orthorhombic BrH2RbS in Pmma, no. 51; hybrid DFT (HSE06); calculated layer band gap: 4.79 eV
trigonal NiSe4V2 in P-3m1, no. 164; hybrid DFT (HSE06); calculated layer band gap: 1.33 eV
trigonal Br2CY2 in P-3m1, no. 164; hybrid DFT (HSE06); calculated layer band gap: 1.61 eV
monoclinic Br2NbS2 in C2/m, no. 12; hybrid DFT (HSE06); calculated layer band gap: 2.62 eV
InSb2Se in C2/m; hybrid DFT (HSE06); calculated layer band gap: 1.21 eV
rhombohedral ClHIPu in R3m, no. 160; hybrid DFT (HSE06); calculated layer band gap: 2.99 eV